Computed values

SrSn5Se6 [C2/m, No. 12] by r2SCAN+rVV10 -> elastic stiffness constant C11 90.2 GPa, elastic stiffness constant C12 23.9 GPa, elastic stiffness constant C13 41.9 GPa, elastic stiffness constant C22 88.1 GPa, elastic stiffness constant C23 40.3 GPa, elastic stiffness constant C33 76.1 GPa
ZrNbMo [Imma, No. 74] by r²SCAN -> elastic stiffness constant C11 254 GPa, elastic stiffness constant C12 129 GPa, elastic stiffness constant C13 140 GPa, elastic stiffness constant C22 221 GPa, elastic stiffness constant C23 138 GPa, elastic stiffness constant C33 235 GPa
Ba4Mg3Ag [P4/mmm] by r²SCAN -> elastic stiffness constant C11 28.0 GPa, elastic stiffness constant C12 12.4 GPa, elastic stiffness constant C13 14.2 GPa, elastic stiffness constant C33 26.5 GPa, elastic stiffness constant C44 13.6 GPa, elastic stiffness constant C66 15.9 GPa
Na2CaCeSe4 [P2/m, No. 10] by r2SCAN+rVV10 -> elastic stiffness constant C46 5.7 GPa
Mg2MnSbO6 [P21/m] by r2SCAN+U -> elastic stiffness constant C44 55.7 GPa, elastic stiffness constant C55 79.8 GPa, elastic stiffness constant C66 81.3 GPa, elastic stiffness constant C15 12.2 GPa, elastic stiffness constant C25 -1.8 GPa, elastic stiffness constant C35 34.6 GPa
Hf4Fe7Si6 [Im-3m, No. 229] by r²SCAN -> elastic stiffness constant C11 279 GPa, elastic stiffness constant C12 113 GPa, elastic stiffness constant C44 116 GPa
Y2MnAlC [P4/mmm, No. 123] by r²SCAN -> elastic stiffness constant C11 204 GPa, elastic stiffness constant C12 15.0 GPa, elastic stiffness constant C13 43.5 GPa, elastic stiffness constant C33 178 GPa, elastic stiffness constant C44 74.4 GPa, elastic stiffness constant C66 37.0 GPa
Mg3Pd4Ag [R-3m, No. 166] by r²SCAN (remark: elastically unstable) -> elastic stiffness constant C11 171 GPa, elastic stiffness constant C12 98.4 GPa, elastic stiffness constant C13 70.4 GPa, elastic stiffness constant C33 197 GPa, elastic stiffness constant C44 11.4 GPa, elastic stiffness constant C14 -39.3 GPa
C12H17ClFNO [P21, No. 4] by r2SCAN+rVV10 -> elastic stiffness constant C44 7.5 GPa, elastic stiffness constant C55 7.9 GPa, elastic stiffness constant C66 3.7 GPa, elastic stiffness constant C15 -3.9 GPa, elastic stiffness constant C25 -1.0 GPa, elastic stiffness constant C35 -1.3 GPa
BaCaCuF6 [Imma] by r²SCAN -> elastic stiffness constant C11 144 GPa, elastic stiffness constant C12 52.6 GPa, elastic stiffness constant C13 66.8 GPa, elastic stiffness constant C22 85.7 GPa, elastic stiffness constant C23 35.3 GPa, elastic stiffness constant C33 155 GPa
Ta2Cr3Fe [R-3m, No. 166] by r²SCAN -> elastic stiffness constant C11 349 GPa, elastic stiffness constant C12 201 GPa, elastic stiffness constant C13 151 GPa, elastic stiffness constant C33 384 GPa, elastic stiffness constant C44 92.1 GPa, elastic stiffness constant C14 2.0 GPa
YPdPt2 [P4/mmm] by r²SCAN -> elastic stiffness constant C11 227 GPa, elastic stiffness constant C12 143 GPa, elastic stiffness constant C13 137 GPa, elastic stiffness constant C33 231 GPa, elastic stiffness constant C44 84.5 GPa, elastic stiffness constant C66 91.2 GPa
EuAuSb [P63/mmc, No. 194] by r2SCAN+rVV10 -> elastic stiffness constant C11 138 GPa, elastic stiffness constant C12 69.3 GPa, elastic stiffness constant C13 31.9 GPa, elastic stiffness constant C33 62.9 GPa, elastic stiffness constant C44 29.4 GPa
Pd5Sb [C2/m, No. 12] by r²SCAN -> elastic stiffness constant C44 60.0 GPa, elastic stiffness constant C55 37.3 GPa, elastic stiffness constant C66 55.5 GPa, elastic stiffness constant C15 27.4 GPa, elastic stiffness constant C25 6.0 GPa, elastic stiffness constant C35 -27.7 GPa
Sc3SbSe2 [C2/c] by r²SCAN -> elastic stiffness constant C46 22.6 GPa
La5Cu5O13 [P4/m] by r²SCAN -> elastic stiffness constant C11 231 GPa, elastic stiffness constant C12 124 GPa, elastic stiffness constant C13 107 GPa, elastic stiffness constant C33 318 GPa, elastic stiffness constant C44 70.9 GPa, elastic stiffness constant C66 69.4 GPa
Rh3Zn8 [C2/m] by r²SCAN -> elastic stiffness constant C11 201 GPa, elastic stiffness constant C12 136 GPa, elastic stiffness constant C13 109 GPa, elastic stiffness constant C22 176 GPa, elastic stiffness constant C23 147 GPa, elastic stiffness constant C33 195 GPa
SrAuF6 [P-1, No. 2] by r²SCAN -> elastic stiffness constant C11 101 GPa, elastic stiffness constant C12 38.9 GPa, elastic stiffness constant C13 34.4 GPa, elastic stiffness constant C22 69.4 GPa, elastic stiffness constant C23 36.5 GPa, elastic stiffness constant C33 72.4 GPa
MgTi2O4 [P1, No. 1] by r2SCAN+U -> elastic stiffness constant C24 -3.8 GPa, elastic stiffness constant C25 -0.2 GPa, elastic stiffness constant C26 0.7 GPa, elastic stiffness constant C34 -4.9 GPa, elastic stiffness constant C35 0.7 GPa, elastic stiffness constant C36 0.0 GPa
Lu6Si4O17 [P2/c] by r²SCAN -> elastic stiffness constant C44 49.1 GPa, elastic stiffness constant C55 94.1 GPa, elastic stiffness constant C66 58.8 GPa, elastic stiffness constant C15 -7.1 GPa, elastic stiffness constant C25 -7.5 GPa, elastic stiffness constant C35 2.9 GPa
V7Se12 [C2/m] by r2SCAN+rVV10 -> elastic stiffness constant C11 134 GPa, elastic stiffness constant C12 25.3 GPa, elastic stiffness constant C13 17.9 GPa, elastic stiffness constant C22 129 GPa, elastic stiffness constant C23 18.0 GPa, elastic stiffness constant C33 68.7 GPa
ZrTi2Ni2Pd2As4 [Pm, No. 6] by r²SCAN -> elastic stiffness constant C11 194 GPa, elastic stiffness constant C12 107 GPa, elastic stiffness constant C13 94.4 GPa, elastic stiffness constant C22 214 GPa, elastic stiffness constant C23 111 GPa, elastic stiffness constant C33 256 GPa
SrAcTcN4 [P21/m] by r²SCAN -> elastic stiffness constant C11 125 GPa, elastic stiffness constant C12 38.8 GPa, elastic stiffness constant C13 64.3 GPa, elastic stiffness constant C22 90.4 GPa, elastic stiffness constant C23 37.2 GPa, elastic stiffness constant C33 74.7 GPa
La5As4Se [I4/mmm, No. 139] by r2SCAN+rVV10 -> elastic stiffness constant C11 128 GPa, elastic stiffness constant C12 66.6 GPa, elastic stiffness constant C13 24.2 GPa, elastic stiffness constant C33 172 GPa, elastic stiffness constant C44 30.2 GPa, elastic stiffness constant C66 74.3 GPa